First-principles data

We ran WC on Au1 Ca1 P2 Pd1 (I-4m2) and found that its unit cell volume is 175.4 Å³ and its number of atoms in the cell is 10.
When Na1 P1 Sn1 (P63mc) is calculated with HSE06, the unit cell volume is 157.6 Å³ and the number of formula units Z is 2.
We ran optPBE-vdW on Cd1 Cl2 O2 Pb2 (C2/m) and found that its unit cell volume (14 atoms) is 318.6 Å³.
When orthorhombic aluminum molybdate is calculated with r2SCAN, the unit cell volume (68 atoms) is 1036 Å³.
We ran SevenNet-0 (machine-learned potential) on Co1 Sc1 Zn1 (Imma) and found that its unit cell volume is 181.2 Å³ and its number of formula units Z is 4.
We ran PBEsol on Co1 Ge3 La1 (I4mm) and found that its unit cell volume is 181.1 Å³, its number of formula units Z is 2 and its volume per atom is 18.11 Å³.
When Cd3 O1 Si1 (Imma) is calculated with MACE-MPA-0 (machine-learned potential), the unit cell volume (20 atoms) is 376.1 Å³.
We ran r2SCAN on GdRh2Al3 (P6/mmm) and found that its unit cell volume is 103.0 Å³ and its number of atoms in the cell is 6.
We ran HISS on Cu3 Ti2 W2 (P3m1) and found that its unit cell volume is 98.22 Å³, its number of formula units Z is 1 and its volume per atom is 14.03 Å³.
We ran MACE-MPA-0 (machine-learned potential) on Co2Ag3 (R-3m) and found that its unit cell volume (hexagonal axes) is 229.9 Å³ and its number of formula units Z is 3.
We ran CAM-B3LYP on tin dioxide (SnO2) (Ima2) and found that its unit cell volume (Z = 8) is 682.8 Å³ and its volume per atom is 28.45 Å³.
We ran PET-MAD-S 1.6 (machine-learned potential) on B2 AuMg and found that its unit cell volume is 35.24 Å³ and its number of atoms in the cell is 2.
When In3 N1 P2 Sc6 (C2/m) is calculated with PBEsol, the unit cell volume (Z = 2) is 473.9 Å³ and the volume per atom is 19.75 Å³.
We ran PBE on NbW3CN3 (Cm) and found that its unit cell volume (16 atoms) is 168.2 Å³.
We ran r2SCAN on spinel nickel germanate and found that its unit cell volume is 555.8 Å³ and its number of atoms in the cell is 56.
We ran r2SCAN on Al8 La3 Sr1 (R3m) and found that its unit cell volume (hexagonal axes) is 812.9 Å³ and its number of formula units Z is 3.